DFT results

| Compound | Functional | Unit cell volume (6 atoms) [Å³] |
|---|---|---|
| CaC2-type gadolinium dicarbide | r2SCANh | 86.94 |